First-principles data

r²SCAN predicts that trigonal LiRhS₂ in #164 has a hole eff. mass (ab plane) of 1.1 m_e and a hole effective mass along c of 1.8 m_e.
r²SCAN predicts that tetragonal La₂Ag₂O₂TeSe in #99 has a hole eff. mass (ab plane) of 0.43 m_e and a hole effective mass along c of 1.6 m_e.
r2SCAN+U predicts that orthorhombic Mn₂UNpO₈ in #65 has a b-axis hole effective mass of 0.51 m_e, a hole effective mass along c of 1.1 m_e and an effective mass of holes in the a direction of 1.8 m_e.
r2SCAN+rVV10 predicts that orthorhombic Rb₂PtSe₂ in #71 has an effective mass of holes in the a direction of 0.82 m_e, a b-axis hole effective mass of 1.2 m_e and a hole effective mass along c of 11 m_e.
r²SCAN gives monoclinic BaGa₂Si₂O₈ in #14 a hole effective mass at 13° from the c axis of 13 m_e, a b-axis hole effective mass of 22 m_e and a hole effective mass mh* at 13° from the (100) normal of 39 m_e.
r²SCAN predicts that trigonal Np₂N₂Se in #164 has a hole eff. mass (ab plane) of 1.1 m_e and a hole effective mass along c of 47 m_e.
r2SCAN+rVV10 gives triclinic C₁₄H₁₀N₈S₂ in #2 a hole effective mass mh* at 7° from [100] of 3.3 m_e and an effective mass of holes at 11° to the ac-plane normal of 8.1 m_e.
r²SCAN predicts that orthorhombic DyCuS₂ in #62 has a b-axis hole effective mass of 0.67 m_e, a hole effective mass along c of 1.4 m_e and an effective mass of holes in the a direction of 2.2 m_e.
r²SCAN gives GaCrTi3Se8 in R3m a hole eff. mass (ab plane) of 6.9 m_e and a hole effective mass along c of 7.0 m_e.
r2SCAN+rVV10 predicts that rhombohedral HgSnI₂ in #160 has a hole eff. mass (ab plane) of 0.73 m_e and a hole effective mass along c of 0.29 m_e.
r2SCAN+rVV10 gives RbGeBr2F in P21/m a hole effective mass along a direction 7° from [101] of 1.8 m_e, a b-axis hole effective mass of 2.1 m_e and a hole effective mass along a direction 15° from [101̄] of 11 m_e.
r²SCAN gives trigonal CsRbSeO₃ in #164 a hole eff. mass (ab plane) of 10 m_e and a hole effective mass along c of 1.9 m_e.